## cubic diindium trioxide, $\mathrm{Mg_{i}}$ defect
a hydrogen-like model (on r²SCAN's band mass) results
remark: a hydrogen-like estimate
defect's donor level by DD-RSH-CAM, below the conduction-band bottom: 0.03 eV
defect's deepest level by DD-RSH-CAM, from the nearer band edge: 0.10 eV